DFT results

formula  symmetry  theory  result
LiMn6In2Ga2Sn2  Amm2  r2SCAN  cell volume 459.7 Å³; number of formula units Z 2
CaRhCoP2  I-4m2  PET-OMat-S (machine-learned potential)  unit cell volume (10 atoms) 150.7 Å³; volume per atom 15.07 Å³
BeCu2Br4  I-42m  GFN1-xTB (tight binding)  conventional cell volume 355.2 Å³; number of formula units Z 2; volume per atom 25.37 Å³
ZrTaW2Mo4  R-3m, rhombohedral  EAM (force field)  cell volume (hexagonal axes, 24 atoms) 399.2 Å³